Simulation summary

compound  symmetry  case  theory  result
trigonal copper(I) hexafluoroarsenate  P3̄1c  -  DFT-r2SCAN  shortest As–F distance 1.77 Å; shortest Cu–F distance 2.16 Å
monoclinic MgSi (magnesium silicide)  P2₁/m  -  DFT-r2SCAN  bulk modulus B 65 GPa
monoclinic NaMn₃V₄O₁₂ (sodium manganese vanadium oxide)  C2/m  -  r²SCAN+U  volumetric mass density 4.87 g/cm^3
orthorhombic Ge₄MoNi₂Si₄W  C222  -  PET-OMat-S (machine-learned potential)  lowest Γ-point phonon frequency excluding acoustic modes (imaginary reported as negative) -126.0 cm^-1
Na3HfTaSi3O12  Cc  -  DFT-HSE06  static dielectric constant 11
SrAuGa6  P4/mmm  -  DFT-r2SCAN  real part of the dielectric constant at a wavelength of 633 nm -2.3; imaginary part of the dielectric constant at a wavelength of 633 nm 19
tetragonal ScHf₂AlC (scandium hafnium aluminum carbide)  P4/mmm  -  DFT-r2SCAN  imaginary part of the dielectric constant due to interband transitions at 3 eV 27; imaginary part of the dielectric constant due to interband transitions at 5 eV 6.9
orthorhombic WCr₂B₄ (tungsten chromium boride)  Immm  -  DFT-r2SCAN  real part of the dielectric constant at a wavelength of 633 nm -3.7; imaginary part of the dielectric constant at a wavelength of 633 nm 24
chalcopyrite AgInSe2  I-42d  interstitial H  r²SCAN+rVV10 with HSE06 band edges  (+1/0) charge transition level above the VBM 0.92 eV; (+1/0) charge transition level below the CBM 0.01 eV
orthorhombic Ni-Cu-Al compound NiCu₂Al₃  Cmmm  -  DFT-r2SCAN  absorption cross section per unit volume of a small sphere in water from 400 to 700 nm 12 μm²/μm³; absorption cross section per unit volume of a small sphere in water from 700 to 1350 nm 5.2 μm²/μm³
triclinic Cu₂Fe₃O₂₄P₆Sb  P1  121Sb Mössbauer spectrum  DFT-r2SCAN  δIS (Sb, rel. to InSb) 9.44 mm/s; Mössbauer quadrupole coupling of antimony 1.48 mm/s; principal component of the electric field gradient at the antimony site -3.38 ×10²¹ V/m²; EFG asymmetry (Sb) 0.41
cubic Pb₂HoAl₃O₈ (lead holmium aluminum oxide)  Pn3̄m  -  DFT-r2SCAN  average Pb Bader charge 1.35 e; average Ho Bader charge 2.26 e; average Al Bader charge 2.57 e; average O Bader charge -1.58 e
cubic RbHgF₃(110) deposited on ReO3-type ScF₃(110)  -  -  r²SCAN+rVV10  work of separation 1.11 J/m^2; closest atomic contact across the interface 2.01 Å; interface dipole potential -2.69 eV
orthorhombic AsGeP₂Sn₂  Fmm2  -  DFT-r2SCAN  imaginary part of the dielectric constant due to interband transitions at 0.5 eV 37; imaginary part of the dielectric constant due to interband transitions at 0.75 eV 18; imaginary part of the dielectric constant due to interband transitions at 1 eV 7.0; imaginary part of the dielectric constant due to interband transitions at 1.25 eV 4.1; imaginary part of the dielectric constant due to interband transitions at 1.5 eV 6.0; imaginary part of the dielectric constant due to interband transitions at 2 eV 18
monoclinic lanthanum diselenide  P2₁/c  -  r²SCAN+rVV10  bulk modulus B 68 GPa
monoclinic FeO₆PoSr  C2  -  r²SCAN+U  effective mass of holes at 5° to the a-axis 3.4 m_0; m*h,b 13 m_0; hole effective mass at 5° from the normal to the ab plane 20 m_0